Calculated properties

| Compound | Symmetry | Method | Result |
|---|---|---|---|
| orthorhombic Cu2InGaO4 | No. 51 | r2SCAN meta-GGA | volume of the unit cell (16 atoms) 196.4 Å³ |
| zinc-blende boron phosphide | No. 216 | DFT (PBEsol) | volume of the unit cell 92.21 Å³; number of atoms in the cell 8; volume per atom 11.53 Å³ |